| Compound | Symmetry | Theory | Result |
|---|---|---|---|
| monoclinic Cd₆S₂SeTe₃ | C2/m | r²SCAN | unit cell volume 592.3 Å³; number of formula units Z 2; volume per atom 24.68 Å³ |
| hexagonal Pb₃Pd₈Si | P6̄m2 | SevenNet-0 (machine-learned potential) | unit cell volume 212.5 Å³; number of atoms in the cell 12 |
| V2PdAgS4 | P312 | r²SCAN | unit cell volume 395.8 Å³; number of atoms in the cell 24 |
| hexagonal BaMgOPo | P6₃mc | PET-MAD-S 1.6 (machine-learned potential) | unit cell volume (8 atoms) 225.0 Å³; volume per atom 28.13 Å³ |
| Hf6MoCo5 | Immm | SevenNet-0 (machine-learned potential) | unit cell volume 389.1 Å³; number of formula units Z 2; volume per atom 16.21 Å³ |
| cubic Hg₃Li₄Mg | Im3̄m | GGA-PBE | unit cell volume 295.6 Å³; number of formula units Z 2 |
| monoclinic C₆Nb₇ | C2/m | r²SCAN | unit cell volume (Z = 6) 942.2 Å³ |
| rhombohedral ordered GaP₀.₂As₀.₈ | R3m | SevenNet-l3i5 (machine-learned potential) | unit cell volume (hexagonal axes) 693.3 Å³; number of atoms in the cell 30 |
| orthorhombic Ni₂Sn | Pmmn | r²SCAN | unit cell volume 84.41 Å³; number of formula units Z 2; volume per atom 14.07 Å³ |
| tetragonal F₅H₄K | I4₁/a | GGA-PBE | unit cell volume 550.8 Å³; number of atoms in the cell 40 |
| AuCuSn2 | Pnnm | WC | unit cell volume 165.9 Å³; number of atoms in the cell 8; volume per atom 20.73 Å³ |
| monoclinic S₆SnTaZr | Cm | rVV10 | unit cell volume 407.1 Å³; number of formula units Z 2 |
| NbRuSb half-Heusler | - | r2SCAN+rVV10 | unit cell volume 232.1 Å³; number of formula units Z 4 |
| scrutinyite-type stannic oxide | - | r²SCAN | unit cell volume (12 atoms) 143.1 Å³ |
| tetragonal Ag₄Au₂NbS₈Ta | P4̄m2 | HSE | unit cell volume 449.4 Å³; number of formula units Z 1 |
| tetragonal Ag₂CdMg₅Y₈ | I4/mmm | GGA-PBEsol | unit cell volume 808.5 Å³; number of formula units Z 2; volume per atom 25.27 Å³ |
| monoclinic Cu₂InO₁₆ScW₄ | C2 | r²SCAN | unit cell volume 550.7 Å³; number of atoms in the cell 48 |
| monoclinic dibarium magnesium disilicate | C2/c | r2SCAN+rVV10 | unit cell volume (Z = 4) 706.6 Å³; volume per atom 14.72 Å³ |
| AgInSTe | I212121 | r2SCAN+SOC | unit cell volume (16 atoms) 463.0 Å³ |
| rhombohedral Se₃Ti₂ | R3̄c | PET-OMat-S (machine-learned potential) | unit cell volume (hexagonal axes) 625.1 Å³; number of atoms in the cell 30 |
| RhAsSe | P213 | TM | unit cell volume (12 atoms) 209.5 Å³ |
| monoclinic Ba₈CaO₁₈Te₃ | P2₁/c | r²SCAN | unit cell volume (60 atoms) 957.0 Å³ |
| rhombohedral Ge₄SSnTe₄ | R3m | LDA | unit cell volume (hexagonal axes) 773.4 Å³; number of formula units Z 3 |
| spinel MnFe2O4 | Fd-3m | r2SCAN+U | unit cell volume (56 atoms) 621.0 Å³; volume per atom 11.09 Å³ |